Computed values

Crystal & Symmetry & Theory & Remark & Result \\
\hline
CsN8Sc4YZr2 & R-3m & DFT-PBEsol & - & volume of the unit cell (hexagonal axes, 48 atoms) 625.0 Å³; volume per atom 13.02 Å³ \\
Au4In2La & I4/mmm & DFT-PBEsol & - & volume of the unit cell 287.7 Å³; number of formula units Z 2 \\
Br3IZr2 & Pmn21 & r²SCAN+rVV10 & - & volume of the unit cell (12 atoms) 332.5 Å³ \\
F6GeLi2 & P321 & DFT-r2SCAN & - & volume of the unit cell 277.0 Å³; number of formula units Z 3 \\
HfNiSi2 & Pmn21 & SevenNet-0 (machine-learned potential) & - & volume of the unit cell 113.1 Å³; number of atoms in the cell 8 \\
Y2Sb & P4/nmm & MS-PBEl & - & volume of the unit cell (6 atoms) 170.9 Å³ \\
SrMo2Si2C & P4/mmm & DFT-PBEsol & - & volume of the unit cell 97.04 Å³; number of atoms in the cell 6; volume per atom 16.17 Å³ \\
TiVZn6 & P4/mmm & DFT-PBE & - & volume of the unit cell 116.1 Å³; number of atoms in the cell 8 \\
rock-salt SeTh & - & DFT-PBEsol & - & volume of the unit cell 202.5 Å³; number of atoms in the cell 8 \\
PdPt3Si4 & Pm & PET-OMat-S (machine-learned potential) & - & volume of the unit cell 122.1 Å³; number of atoms in the cell 8 \\
F7KLuY & Amm2 & r²SCAN+D3(BJ) & - & volume of the unit cell 326.6 Å³; number of formula units Z 2; volume per atom 16.33 Å³ \\
C9H11Cl2NO2 & C2/m & r²SCAN+rVV10 & - & volume of the unit cell (100 atoms) 928.0 Å³ \\
Al2AsIn2P3 & P3m1 & vdW-DF3-opt1 & - & volume of the unit cell 188.8 Å³; number of formula units Z 1 \\
Ir2MnTa & Pmmm & PET-OMat-S (machine-learned potential) & not the ground state & volume of the unit cell (Z = 1) 58.85 Å³; volume per atom 14.71 Å³ \\
Bi2Na5Nd3O10 & P-1 & r²SCAN+rVV10 & - & volume of the unit cell 605.2 Å³; number of formula units Z 2 \\
CuO & P42/mmc & PET-MAD-S 1.6 (machine-learned potential) & - & volume of the unit cell 42.73 Å³; number of formula units Z 2; volume per atom 10.68 Å³ \\